First-principles data

LaVP₂O₈ [C2, #5] was studied in r²SCAN+U, where its isochoric heat capacity CV at T = 50 K equals 31 J/(mol K), its isochoric heat capacity CV at T = 100 K equals 82 J/(mol K), its isochoric heat capacity CV at T = 200 K equals 152 J/(mol K), its isochoric heat capacity CV at T = 298 K equals 197 J/(mol K), its isochoric heat capacity CV at T = 600 K equals 259 J/(mol K) and its isochoric heat capacity CV at T = 1000 K equals 283 J/(mol K). Within PBEsol+DMFT at 600 K with a fixed double counting, Fe₂MnV₃ [P4/mmm, #123] (double counting: fixed, bands: pbesol, kelvin: 600) is found to have a DMFT magnetic-ion character of the band-edge states (lesser of the two edge values, 0 if there is no gap or a broad band defines it) of 0.00 % and an electronic heat capacity coefficient by DMFT of 60.6 mJ/(mol K²). Within PBEsol+DMFT, NbV [Cmmm, #65] (on the lattice of TaNb) is found to have a coefficient of the T-linear term in the electronic heat capacity of 15.996 mJ/(mol K²). Experimentally, unstrained Nb0.5V0.5 (alloy, Im-3m) has a Sommerfeld coefficient of 8.16 mJ/(mol K²). Pu₃Br₇Cl [P3m1, #156] was studied in r²SCAN+rVV10, where its E_hull equals 67 meV per atom, its atomization energy per atom equals 4.01 eV atom⁻¹, its DOS at EF equals 0.77 per eV per atom, its band value of the electronic specific heat coefficient equals 19.9 mJ/(mol K²), its volumetric mass density equals 5.63 g/cm³ and its SOC-corrected formation energy equals -1.893 eV atom⁻¹.